Computed values

trigonal Cd$_5$CoO$_6$ (space group P3m1) by GGA-PBEsol (remark: another spin order may be lower) → net magnetic moment 3.14 μB/formula unit
triclinic Al$_{36}$AuB$_{11}$N$_{48}$ (space group P1) by r²SCAN (remark: the magnetic order is undecided) → net magnetic moment 2.00 μB/formula unit
orthorhombic HeSiO$_2$ (space group Ima2) by PBE0 → net magnetic moment 0.00 μB/formula unit
cubic NiFe$_3$N (space group Pm$\bar{3}$m) by LDA → net magnetic moment 5.91 μB/formula unit
trigonal Cu$_7$Pt$_5$Co$_{15}$Ge (space group P$\bar{3}$m1) by r²SCAN (remark: the magnetic order is undecided) → net magnetic moment 29.95 μB/formula unit
Ti4N (space group Cmmm) by r²SCAN → net magnetic moment 0.00 μB/formula unit
orthorhombic OsTeS (space group Pmn2$_1$) by r²SCAN → net magnetic moment 0.00 μB/formula unit
VGeO4 (space group Pmmn) by SOGGA11 (remark: another spin order may be lower) → net magnetic moment 1.00 μB/formula unit
triclinic C$_{26}$H$_{24}$Cl$_2$CoN$_4$O$_8$ (space group P$\bar{1}$) by r2SCAN+rVV10 → net magnetic moment 3.00 μB/formula unit
KF·2H2O (space group Pmc21) by GGA-PBE → net magnetic moment 0.00 μB/formula unit
tetragonal ZnCu$_2$Ni (space group P4/mmm) by r²SCAN → net magnetic moment 0.00 μB/formula unit
monoclinic Sb$_4$FeAl$_7$O$_{18}$ (space group P2) by r²SCAN (remark: another spin order may be lower) → net magnetic moment 5.01 μB/formula unit
orthorhombic TiBaO$_3$ (space group Pnma) by r²SCAN → net magnetic moment 0.00 μB/formula unit
cubic MoNaRb$_2$F$_6$ (space group Fm$\bar{3}$m) by GGA-PBEsol → net magnetic moment 0.00 μB/formula unit
Pd4Ni (space group I4/mmm) by GGA-PBEsol → net magnetic moment 2.08 μB/formula unit
trigonal NiZnY$_2$Se$_5$ (space group P$\bar{3}$m1) by r2SCAN+rVV10 → net magnetic moment 0.00 μB/formula unit